## RhSi₂ (I4/mcm, no. 140)
DFT-HSE06 results
volume of the unit cell (12 atoms): 165.9 Å³

## CaMn₅Cl₁₂ (C2/m, no. 12)
r2SCAN+U+rVV10 results
volume of the unit cell: 847.8 Å³
number of formula units Z: 2
volume per atom: 23.55 Å³

## Pb₂SSe (R3̄m, no. 166)
DFT-PBE results
volume of the unit cell (hexagonal axes): 342.0 Å³
number of formula units Z: 3

## Ag₂S (Fm3̄m, no. 225)
DFT (LDA) results
volume of the unit cell: 221.0 Å³
number of atoms in the cell: 12
volume per atom: 18.42 Å³

## Au₃InSb₂ (I4/mmm, no. 139)
DFT-PBEsol results
volume of the unit cell (Z = 2): 270.4 Å³
volume per atom: 22.53 Å³

## Ta₅Mo (P4/mmm, no. 123)
DFT-PBEsol results
volume of the unit cell (Z = 1): 103.2 Å³

## MgFeO₂ (P1̄, no. 2)
r2SCAN+U results
volume of the unit cell: 156.6 Å³
number of formula units Z: 4
volume per atom: 9.790 Å³

## Li₄BrCl₃ (Pm3̄m, no. 221)
DFT-r2SCAN results
volume of the unit cell: 141.8 Å³
number of formula units Z: 1

## Rb₂CaO₂ (I4̄2d, no. 122)
DFT-r2SCAN results
volume of the unit cell (Z = 4): 413.8 Å³

## PtNiGeSi (P4mm, no. 99)
PET-OMat-S (machine-learned potential) results
volume of the unit cell: 56.46 Å³
number of atoms in the cell: 4
volume per atom: 14.12 Å³

## SrNb₂O₅ (I4̄m2, no. 119)
DFT-r2SCAN results
volume of the unit cell (Z = 4): 398.4 Å³
volume per atom: 12.45 Å³

## SrCa₄CdSe₆ (C2/m, no. 12)
DFT-r2SCAN results
volume of the unit cell (24 atoms): 634.2 Å³